Computed values

With r2SCAN, we obtain for RbSbTeO<sub>6</sub> (space group No. 149) a conduction-band effective mass of 0.54 m_0.
Calculations on BeZnGe<sub>2</sub>As<sub>4</sub> (space group No. 121) with HSE06 + SOC yield a conduction-band effective mass of 0.14 m_0.
Calculations on KNaEuTaO<sub>5</sub> (space group No. 129) with r2SCAN yield a conduction-band effective mass of 13.00 m_0.
Calculations on C<sub>6</sub>H<sub>9</sub>Cl<sub>3</sub>O (space group No. 14) with r2SCAN+rVV10 yield a conduction-band effective mass of 9.60 m_0.